Q: What does r²SCAN give for Zr4Cu2O in Fd-3m?
A: The n(Zr 4d) per atom summed over filled states is 3.1, the EF-referenced center of mass of the occupied Zr 4d partial DOS is -1.83 eV, the n(Cu 3d) per atom summed over filled states is 9.6, the EF-referenced center of mass of the occupied Cu 3d partial DOS is -3.37 eV, the n(O 2p) per atom summed over filled states is 4.8 and the EF-referenced center of mass of the occupied O 2p partial DOS is -7.13 eV.

Q: What does r²SCAN give for As1 C2 Sc4 in Cmcm?
A: The n(Sc 3d) per atom summed over filled states is 1.7, the n(C 2p) per atom summed over filled states is 3.5, the EF-referenced center of mass of the occupied C 2p partial DOS is -2.04 eV, the n(As 4s) per atom summed over filled states is 1.6, the EF-referenced center of mass of the occupied As 4s partial DOS is -11.25 eV and the n(As 4p) per atom summed over filled states is 4.1.